Mo$_{4}$Cr [I4/m]
functional: r²SCAN with spin–orbit coupling
local orbital moment on Mo for spin quantisation along the c axis: -0.005 μB
orbital moment μ$_{L}$ of Mo for spins parallel to the a axis: -0.005 μB

V$_{6}$AuSn [Pm-3]
functional: r²SCAN with spin–orbit coupling
m$_{orb}$(V) for M ∥ [111]: -0.017 μB
m$_{orb}$(V) for M ∥ [2 −1 −1]: -0.021 μB

Cr$_{2}$CoNi$_{9}$ [P4/mmm]
functional: r²SCAN with spin–orbit coupling
local orbital moment on Co for spin quantisation along the c axis: 0.071 μB
orbital moment μ$_{L}$ of Co for spins parallel to the a axis: 0.075 μB

MgV$_{2}$Pt$_{9}$ [P4/mmm]
functional: r²SCAN with spin–orbit coupling
local orbital moment on V for spin quantisation along the c axis: 0.048 μB
orbital moment μ$_{L}$ of V for spins parallel to the a axis: 0.037 μB

CoZnGa [Pmmm]
functional: r²SCAN with spin–orbit coupling
local orbital moment on Co for spin quantisation along the c axis: 0.049 μB
orbital moment μ$_{L}$ of Co for spins parallel to the a axis: 0.044 μB

CsMnF$_{4}$ [P4/n]
functional: r²SCAN with spin–orbit coupling
orbital moment μ$_{L}$ of Mn for spins parallel to the a axis: -0.016 μB

Ti$_{2}$Mn$_{2}$RuIrSi$_{2}$ [P-4m2]
functional: r²SCAN with spin–orbit coupling
local orbital moment on Ti for spin quantisation along the c axis: -0.002 μB
local orbital moment on Ru for spin quantisation along the c axis: 0.010 μB
local orbital moment on Ir for spin quantisation along the c axis: 0.011 μB
orbital moment μ$_{L}$ of Ti for spins parallel to the a axis: -0.002 μB
orbital moment μ$_{L}$ of Ru for spins parallel to the a axis: 0.010 μB
orbital moment μ$_{L}$ of Ir for spins parallel to the a axis: 0.011 μB

Ta$_{2}$Co$_{3}$Au$_{2}$ [R-3m]
functional: r²SCAN with spin–orbit coupling
local orbital moment on Ta for spin quantisation along the c axis: -0.011 μB
orbital moment μ$_{L}$ of Ta for spins parallel to the a axis: -0.005 μB
orbital moment μ$_{L}$ of Au for spins parallel to the a axis: 0.009 μB

ScZrFe2 [Fm-3m]
functional: r²SCAN with spin–orbit coupling
local orbital moment on Fe for spin quantisation along the c axis: 0.053 μB

NbCrP [Pnma]
functional: r²SCAN with spin–orbit coupling
μ$_{orb}$ of Nb (spins ∥ b): -0.005 μB
orbital moment μ$_{L}$ of Nb for spins parallel to the a axis: -0.004 μB

Ag$_{2}$CrO$_{2}$(PO$_{4}$) [C2/m]
functional: r²SCAN with spin–orbit coupling
μ$_{orb}$ of Ag (spins ∥ b): 0.004 μB
μ$_{orb}$ of Cr (spins ∥ b): -0.016 μB
Ag orbital moment for magnetization along [−0.16 0 1]: 0.004 μB
Cr orbital moment for magnetization along [−0.16 0 1]: -0.008 μB

Nb$_{6}$MnIn [Pm-3]
functional: r²SCAN with spin–orbit coupling
orbital moment μ$_{L}$ of Nb for spins parallel to the a axis: -0.012 μB
orbital moment μ$_{L}$ of Mn for spins parallel to the a axis: -0.004 μB

YCoAg [Cmcm]
functional: r²SCAN with spin–orbit coupling
local orbital moment on Co for spin quantisation along the c axis: 0.061 μB

TiVI$_{6}$ [P-31m]
functional: r²SCAN with spin–orbit coupling
local orbital moment on V for spin quantisation along the c axis: 0.017 μB
local orbital moment on I for spin quantisation along the c axis: 0.001 μB

Mn$_{3}$FeIr$_{4}$ [Pmmm]
functional: r²SCAN with spin–orbit coupling
μ$_{orb}$ of Fe (spins ∥ b): 0.086 μB
local orbital moment on Fe for spin quantisation along the c axis: 0.084 μB

Zr$_{6}$CrRu$_{5}$ [Immm]
functional: r²SCAN with spin–orbit coupling
local orbital moment on Cr for spin quantisation along the c axis: -0.027 μB
μ$_{orb}$ of Cr (spins ∥ b): -0.028 μB

TiCoRuSn [F-43m]
functional: r²SCAN with spin–orbit coupling
local orbital moment on Co for spin quantisation along the c axis: 0.044 μB
orbital moment μ$_{L}$ of Co for spins parallel to the a axis: 0.043 μB

CoNiSb [P4/nmm]
functional: r²SCAN with spin–orbit coupling
m$_{orb}$(Co) for M ∥ [110]: 0.090 μB
local orbital moment on Co for spin quantisation along the c axis: 0.093 μB

MgNiRh$_{4}$Al$_{2}$ [P4/mmm]
functional: r²SCAN with spin–orbit coupling
local orbital moment on Ni for spin quantisation along the c axis: 0.090 μB
orbital moment μ$_{L}$ of Ni for spins parallel to the a axis: 0.091 μB

Mg2Co2Sn [P4/mbm]
functional: r²SCAN with spin–orbit coupling
local orbital moment on Co for spin quantisation along the c axis: 0.079 μB
orbital moment μ$_{L}$ of Co for spins parallel to the a axis: 0.076 μB

ScFe$_{4}$Al [F-43m]
functional: r²SCAN with spin–orbit coupling
orbital moment μ$_{L}$ of Sc for spins parallel to the a axis: -0.003 μB
orbital moment μ$_{L}$ of Fe for spins parallel to the a axis: 0.038 μB

Y2CoPd [P4/mmm]
functional: r²SCAN with spin–orbit coupling
local orbital moment on Co for spin quantisation along the c axis: 0.053 μB
local orbital moment on Pd for spin quantisation along the c axis: -0.001 μB
orbital moment μ$_{L}$ of Co for spins parallel to the a axis: 0.057 μB
orbital moment μ$_{L}$ of Pd for spins parallel to the a axis: 0.007 μB

VCoNiZn [P4mm]
functional: r²SCAN with spin–orbit coupling
local orbital moment on V for spin quantisation along the c axis: 0.002 μB
local orbital moment on Co for spin quantisation along the c axis: 0.036 μB
orbital moment μ$_{L}$ of V for spins parallel to the a axis: 0.004 μB
orbital moment μ$_{L}$ of Co for spins parallel to the a axis: 0.039 μB
orbital moment μ$_{L}$ of Ni for spins parallel to the a axis: 0.018 μB

MnPd$_{3}$Au$_{2}$ [Cmmm]
functional: r²SCAN with spin–orbit coupling
orbital moment μ$_{L}$ of Au for spins parallel to the a axis: 0.015 μB

TiCoPdGa [F-43m]
functional: r²SCAN with spin–orbit coupling
orbital moment μ$_{L}$ of Co for spins parallel to the a axis: 0.048 μB
orbital moment μ$_{L}$ of Pd for spins parallel to the a axis: 0.006 μB
μ$_{orb}$ of Co (spins ∥ b): 0.048 μB
μ$_{orb}$ of Pd (spins ∥ b): 0.000 μB

YMnRuC$_{2}$ [I-4m2]
functional: r²SCAN with spin–orbit coupling
local orbital moment on Y for spin quantisation along the c axis: -0.003 μB
local orbital moment on Ru for spin quantisation along the c axis: 0.005 μB
orbital moment μ$_{L}$ of Ru for spins parallel to the a axis: 0.008 μB

Sc$_{4}$CoRh$_{2}$Au [R-3m]
functional: r²SCAN with spin–orbit coupling
local orbital moment on Co for spin quantisation along the c axis: 0.051 μB
orbital moment μ$_{L}$ of Co for spins parallel to the a axis: 0.049 μB

CsRuCl$_{6}$ [R-3m]
functional: r²SCAN with spin–orbit coupling
local orbital moment on Cl for spin quantisation along the c axis: 0.006 μB

CsCl-type MnNi
functional: r²SCAN with spin–orbit coupling
orbital moment μ$_{L}$ of Mn for spins parallel to the a axis: 0.007 μB
orbital moment μ$_{L}$ of Ni for spins parallel to the a axis: 0.048 μB

Hf$_{3}$V$_{2}$Ge$_{3}$ [P6$_{3}$/mcm]
functional: r²SCAN with spin–orbit coupling
local orbital moment on V for spin quantisation along the c axis: -0.029 μB
orbital moment μ$_{L}$ of V for spins parallel to the a axis: -0.038 μB

C$_{18}$H$_{24}$CuN$_{6}$O$_{6}$ [P-1]
functional: r²SCAN with spin–orbit coupling
Cu orbital moment for magnetization along [−0.78 1 −0.74]: 0.016 μB
Cu orbital moment for magnetization along [0.41 1 0.75]: 0.020 μB

Na$_{2}$CrVSe$_{4}$ [P2/m]
functional: r²SCAN with spin–orbit coupling
μ$_{orb}$ of V (spins ∥ b): -0.035 μB